Simulation summary

We ran OFR2 on Sr4La (R-3m) and found that its volume of the conventional unit cell (hexagonal axes) is 731.3 Å³ and its number of formula units Z is 3. We ran r2SCAN+rVV10 on Rh2Pt4Pd9Cs2Te30 (Cm) and found that its volume of the conventional unit cell (Z = 2) is 2495 Å³.